Calculated properties

With r²SCAN, we obtain for the La-Ni-Cu compound La2Ni5Cu5 (Pmmm, #47) a free-carrier plasma energy without interband screening of 3.72 eV, a lowest principal unscreened plasma frequency of 3.43 eV, an energy of the lowest plasmon mode of 11.07 eV, a plasmonic quality factor −ε_1/ε_2 at 633 nm of 0.39, a solar absorptance α_s (opaque) of 35 % and a luminous transmittance of a 10 nm thick film of 23 %. With r²SCAN+rVV10, we obtain for Ag2AuSiTe4 (I-42m) a free-carrier plasma energy without interband screening of 2.67 eV, a lowest principal unscreened plasma frequency of 2.55 eV, an energy of the lowest plasmon mode of 13.40 eV, a solar absorptance α_s (opaque) of 68 %, a luminous transmittance of a 10 nm thick film of 53 % and a spectral width of the hyperbolic regime of 0.00 eV. With r²SCAN, we obtain for the Hf-Ni-Au compound Hf3Ni2Au3 (P-62m, #189) a free-carrier plasma energy without interband screening of 3.89 eV, a lowest principal unscreened plasma frequency of 2.64 eV, an energy of the lowest plasmon mode of 13.47 eV, a plasmonic quality factor −ε_1/ε_2 at 633 nm of 0.02, a solar absorptance α_s (opaque) of 42 % and a luminous transmittance of a 10 nm thick film of 33 %. Calculations on SrCr2P2 (I4/mmm) with r²SCAN yield a free-carrier plasma energy without interband screening of 3.30 eV, a lowest principal unscreened plasma frequency of 1.82 eV, an energy of the lowest plasmon mode of 16.29 eV, a solar absorptance α_s (opaque) of 58 %, a luminous transmittance of a 10 nm thick film of 44 % and a spectral width of the hyperbolic regime of 0.00 eV.